Simulation summary

r2SCAN+rVV10 gives C15H21Br3 [R3] a distance to the convex hull of 76 meV atom⁻¹, a crystal binding energy relative to isolated atoms of 4.45 eV/atom and a density of 1.84 g/cm3. r2SCAN+rVV10 gives SrSn<sub>2</sub>Cl<sub>6</sub>·5H<sub>2</sub>O [C2/c] a C<sub>11</sub> of 34.4 GPa, a C<sub>12</sub> of 12.8 GPa, a C<sub>13</sub> of 10.6 GPa, a C<sub>22</sub> of 33.1 GPa, a C<sub>23</sub> of 14.6 GPa and a C<sub>33</sub> of 48.3 GPa. r2SCAN+rVV10 predicts that P4/mmm FePd(001) on I4/mcm Hf2Si(101) has an interface separation energy of 4.09 J m⁻², a shortest nearest-neighbour distance across the interface of 2.38 angstrom and a CPD of 1.18 eV. DFT-r2SCAN predicts that the (10-10) surface of Tb6FeBi2 [P-62m] has a surface energy σ of 0.85 J m⁻².